DFT results

The La_{Zn} defect in zincite (OZn) was studied in DD-RSH-CAM (remark: further charges may be stable), where its charge-state transition level (+/0) referenced to the VBM equals 3.89 eV and its charge-state transition level (+/0) under the CBM equals 0.03 eV.
The Al_{Zn} defect in kesterite Ag₂Se₄SiZn was studied in r²SCAN with HSE06 band edges, where its charge-state transition level (+/0) referenced to the VBM equals 1.95 eV and its charge-state transition level (+/0) under the CBM equals 0.02 eV.
Ge on Si's site next to interstitial Cl in diamond cubic Si [Fd-3m] was studied in HSE06 (remark: at or just beyond a band edge in HSE06), where its charge-state transition level (0/-) referenced to the VBM equals 1.20 eV and its charge-state transition level (0/-) under the CBM equals -0.06 eV.
Within r²SCAN with HSE06 band edges, Ta vacancy in half-Heusler TaCoSn [F-43m] is found to have a charge-state transition level (-/2-) referenced to the VBM of 0.86 eV, a charge-state transition level (-/2-) under the CBM of 0.66 eV, a charge-state transition level (2-/3-) referenced to the VBM of 1.29 eV and a charge-state transition level (2-/3-) under the CBM of 0.24 eV.
The Ni_{Si} defect in 21R-CSi (3a site at (0, 0, 0.24)) was studied in HSE06, where its charge-state transition level (+/0) referenced to the VBM equals 0.46 eV, its charge-state transition level (+/0) under the CBM equals 2.28 eV, its charge-state transition level (0/-) referenced to the VBM equals 1.15 eV, its charge-state transition level (0/-) under the CBM equals 1.59 eV, its charge-state transition level (-/2-) referenced to the VBM equals 2.41 eV and its charge-state transition level (-/2-) under the CBM equals 0.33 eV.
The Al_{Ge} defect in kyanite-type Al₂GeO₅ [P1̄, No. 2] (Wyckoff position 2i (0.31, 0.29, 0.67)) was studied in r²SCAN with HSE06 band edges (remark: further charges may be stable), where its charge-state transition level (0/-) referenced to the VBM equals 1.83 eV and its charge-state transition level (0/-) under the CBM equals 4.21 eV.
The Bᵢ defect in amorphous La₄₀O₆₀ (site-averaged) was studied in HSE06 (remark: this method failed its lab check; a learned potential made the glass), where its charge-state transition level (3+/+) referenced to the VBM equals 3.90 eV and its charge-state transition level (3+/+) under the CBM equals 0.86 eV.
Within r²SCAN with HSE06 band edges, the Mg_{Y} defect in AgSe₂Y [P2₁2₁2₁, No. 19] is found to have a charge-state transition level (0/-) referenced to the VBM of 0.03 eV and a charge-state transition level (0/-) under the CBM of 2.03 eV.